BiMg2O2(PO4) [Pnma], V_Mg defect, site 4c at 0.41 0.25 0.8 / r2SCAN with HSE06 band edges (remark: further charges may be stable) / number of unpaired spins in charge state +2 2 / number of unpaired spins in charge state -1 1 / number of unpaired spins in charge state -2 0.00
Mg2FeWO6 [P1] / r2SCAN+U shifted to the HSE06 gap / theoretical absorption threshold measured from the band-gap energy 0.07 eV / direct absorption edge (α = 10 μm⁻¹) 3.72 eV / coefficient of direct absorption for 589 nm light 0.00 per μm / η_max of an ideal 0.5 μm thick solar cell (direct transitions only) 13.4 %
LaGaOS2 [Pbcm], O vacancy, in the growth that favours it most / r2SCAN with HSE06 band edges (remark: further charges may be stable) / formation energy in the 0 charge state with the Fermi level at the valence band maximum 1.16 eV / formation energy in the -1 charge state with the Fermi level at the valence band maximum 3.90 eV / formation energy in the -2 charge state with the Fermi level at the valence band maximum 6.58 eV
CsEuBr3 [Pnma], (010) surface plane, terminated by half a plane of CsBr, with Br beneath, from the bulk band edges / DFT-HSE06 / VBM depth below vacuum 4.54 eV
Zr6C2N [P42/mnm] / DFT-r2SCAN / enthalpy of formation -0.92 eV atom⁻¹
ZrRu2 [Fd-3m] / DFT-r2SCAN / ε1 at 633 nm -12 / imaginary part of the relative permittivity at 633 nm 51
CdS [P63mc] / DFT-r2SCAN / calculated density 4.724 g/cc / average nearest-neighbor distance ⟨dNN⟩ 2.545 Å / unit cell dimension a 4.158 Å / unit-cell parameter c 54.27 Å / ⟨d⟩ from the Cd site to its 4 NNs 2.545 Å; vs lab value: CdS (wurtzite, zincblende): density 4.82 g/cm³ (300 K)
D022 VAl3, +1% biaxial strain in the (110) plane / DFT-r2SCAN / out-of-plane strain ε⊥ for the (110) orientation -0.229 %
Cs2PbBr2ClI [I4mm] / r2SCAN+rVV10 (remark: doubtful: it includes the strain energy of another functional's geometry) / enthalpy of formation -1.76 eV atom⁻¹
Sr2AgMg [Amm2] / DFT-r2SCAN (remark: without LO-TO splitting) / maximum zone-center phonon frequency (no LO-TO splitting) 202 cm-1
C9H9Cl2NO [P-1] / r2SCAN+rVV10 / conduction-band effective mass 4.20 m0
Mg2PdF8 [C2/m], at 600 K / DFT-r2SCAN / cubic-to-harmonic force ratio in percent at classical thermal displacements 23 / four-phonon share of heat-carrying phonon scattering in per cent 23 / 100 × κC/(κP + κC) 20
apatite-type Sr5(PO4)3Br / DFT-r2SCAN / energy separation between the two highest valence bands 0.00 eV
TiFeNiZn [F-43m] / DFT-r2SCAN / density of electronic states at εF 0.61 per eV per atom
amorphous O0.6Ga0.4, O_i defect, mean over sites / DFT-r2SCAN (remark: the same calculation in HSE06 failed its lab check; a learned potential made the glass) / donor level (+/0) above Ev 0.66 eV / acceptor level (0/−) above Ev 1.49 eV / double acceptor level (−/2−) above Ev 1.14 eV / transition level (0/2−) above Ev 1.31 eV / transition level (+/2−) above Ev 1.10 eV
Ba2CrUS6 [C2/m] / DFT-r2SCAN / size of the spin moment per chromium atom with spin-orbit interaction included 2.67 Bohr magnetons / size of the spin moment per uranium atom with spin-orbit interaction included 1.04 Bohr magnetons
Cu(001) on ZnF2(100) (rutile structure) / r2SCAN+rVV10 / separation between the metal and substrate slabs 1.86 Å
Sm2TiO5 [Pnma] / DFT-r2SCAN / centre of the most intense infrared absorption band 314 cm-1 / integrated IR intensity (strongest peak) 1423 km/mol / total intensity of the IR-active modes 8252 km/mol / ωLO,max 874 cm-1
Sr2ZnGe3 [P63/mmc] / DFT-r2SCAN / R(450 nm) 44 % / R(550 nm) 50 % / R(633 nm) 49 % / R(650 nm) 48 %
Hf8Pd3Cu [P4/mmm] / DFT-r2SCAN / mean Bader charge on palladium atoms -1.49 e / mean Bader charge on copper atoms -1.18 e
Sr3YSn12 [P4/mmm] / DFT-r2SCAN / ε1 at 633 nm -28 / imaginary part of the relative permittivity at 633 nm 20
MgMo2O2(PO4)2 [P1] / r2SCAN+U and HSE06 (remark: signs depend on the cell's orientation) / piezoelectric charge coefficient d31 -1.4 pC/N / piezoelectric charge coefficient d32 -1.7 pC/N / piezoelectric charge coefficient d33 3.6 pC/N / piezoelectric charge coefficient d34 -3.8 pC/N / piezoelectric charge coefficient d35 4.2 pC/N / piezoelectric charge coefficient d36 -4.7 pC/N
Pt3CdAg [P2/m] / DFT-PBEsol / K0 205 GPa
Rb3Tl3HgF8 [R-3m] / DFT-r2SCAN / V/N 22.6 Å³ per atom
VCo2Si3 [R3m] / vdW-DF2 (remark: doubtful: it includes the strain energy of another functional's geometry) / enthalpy of formation -0.19 eV atom⁻¹
Y7In3C2 [Cmmm] / DFT-r2SCAN / absorptive part ε2 of the interband dielectric function averaged from 800 to 2500 nm 16
Ca2AgIn5 [I4/mmm] / DFT-r2SCAN / interband part of Im ε(ω) at a photon energy of 0.5 eV 104 / interband part of Im ε(ω) at a photon energy of 0.75 eV 77 / interband part of Im ε(ω) at a photon energy of 1 eV 49 / interband part of Im ε(ω) at a photon energy of 1.25 eV 38 / interband part of Im ε(ω) at a photon energy of 1.5 eV 31 / interband part of Im ε(ω) at a photon energy of 2 eV 15
ordered Ca2AlGeAs0.5P0.5 [Pm] / DFT-r2SCAN / average distance from the Ca site to the atoms in its nearest-neighbour shell 3.062 Å
Y4PtS3 [Cmmm] / DFT-r2SCAN / interband part of Im ε(ω) at a photon energy of 0.5 eV 47 / interband part of Im ε(ω) at a photon energy of 0.75 eV 33 / interband part of Im ε(ω) at a photon energy of 1 eV 21 / interband part of Im ε(ω) at a photon energy of 1.25 eV 13 / interband part of Im ε(ω) at a photon energy of 1.5 eV 8.4 / interband part of Im ε(ω) at a photon energy of 2 eV 6.8
NbRu3Ge2 [P4/mmm], neutral Ru vacancy (13-fold site), 24-atom cell / HSEsol / average DOS within approximately ±0.4 eV of the Fermi level 0.483 states/eV per atom
MgCdSe2 [Amm2], -0.5% biaxial strain in the (100) plane / DFT-HSE06 / theoretical direct band gap 2.365 eV / median photon energy of the optical transitions 6.717 eV / strain energy 0.260 meV/atom / mean in-plane normal stress in the tension-positive convention -0.188 GPa
NbPTe3Se [P1] / r2SCAN+rVV10 / V/N 26.3 Å³ per atom